Calculated properties

HSE06 gives C49-TiSi<sub>2</sub>(021)/Si(110):Zr_Ti, interface site (1.19·10¹⁴ at./cm²) (remark: an idealized interface; the same calculation in r2SCAN failed its lab check) a shift of the electron barrier (doped less clean) of -0.04 eV.